Simulation summary

When FeMn2CrSc2 (space group C2/m) is calculated with vdW-DF-cx (remark: doubtful; another spin order may be lower), the total magnetic moment is 3.03 μB/formula unit. We ran r2SCAN meta-GGA on CuLa3GeSe7 (space group P6_3) and found that its total magnetic moment is 0.00 μB/formula unit. We ran DD-RSH-CAM on Ni2CaF6 (space group C2/m) (remark: another spin order may be lower) and found that its total magnetic moment is 4.00 μB/formula unit. We ran HSE06 hybrid DFT on CuTmO2 (space group R-3m) (remark: 4f moments left out) and found that its total magnetic moment is 0.00 μB/formula unit. We ran r2SCAN meta-GGA on Co2Ca2SiC (space group Immm) and found that its total magnetic moment is 0.00 μB/formula unit. We ran r2SCAN+rVV10 on Hg2AgRb2Cl8 (space group C2/m) and found that its total magnetic moment is 0.00 μB/formula unit. When VCo3AsO8 (space group C2/m) is calculated with r2SCAN meta-GGA, the total magnetic moment is 0.00 μB/formula unit. When RuZnMg2O6 (space group R3) is calculated with r2SCAN meta-GGA, the total magnetic moment is 2.0 μB/formula unit. We ran DFT-LDA on V2S3Se (space group P-3m1) (remark: another spin order may be lower) and found that its total magnetic moment is 1.14 μB/formula unit. We ran r2SCAN meta-GGA on CaSiN2 (calcium silicon nitride) (space group I-42d) and found that its total magnetic moment is 0.00 μB/formula unit. We ran r2SCAN+rVV10 on GaBa4I3 (space group P2/c) and found that its total magnetic moment is 0.23 μB/formula unit. When NiSr3N3 (space group Cmcm) is calculated with N12, the total magnetic moment is 0.00 μB/formula unit. We ran r2SCAN meta-GGA on SnMn2Ge (space group P-6m2) and found that its total magnetic moment is 6.4 μB/formula unit. When sanguite (potassium copper trichloride) is calculated with vdW-DF2 (remark: not the ground state), the total magnetic moment is 1.0 μB/formula unit. We ran r2SCAN meta-GGA on MnCoY2O6 (space group P-6m2) (remark: another spin order may be lower) and found that its total magnetic moment is 7.00 μB/formula unit. When Zn15MgO16 (space group Cm) is calculated with r2SCANh, the total magnetic moment is 0.00 μB/formula unit. We ran r2SCAN+rVV10 on PbSiF6 (space group P-1) and found that its total magnetic moment is 0.00 μB/formula unit. When rock-salt LaTe (space group Fm-3m) is calculated with r2SCAN meta-GGA, the total magnetic moment is 0.00 μB/formula unit. We ran r2SCAN+U+rVV10 on MnHg3S2F6 (space group P-3m1) (remark: the magnetic order is undecided) and found that its total magnetic moment is 3.0 μB/formula unit. When Hf2VSSe5 (space group Cm) is calculated with optB88-vdW (remark: another spin order may be lower), the total magnetic moment is 1.12 μB/formula unit. We ran GGA-PBEsol on CuUGe (space group P-6m2) and found that its total magnetic moment is 2.57 μB/formula unit. When Al2PI2Br (space group I-42d) is calculated with r2SCAN meta-GGA, the total magnetic moment is 0.00 μB/formula unit. When MnRb3Cl5 (space group I4/mcm) is calculated with r2SCAN+U+rVV10, the total magnetic moment is 0.00 μB/formula unit. We ran r2SCAN meta-GGA on RaLaFe2O5 (space group Pmm2) and found that its total magnetic moment is 0.00 μB/formula unit.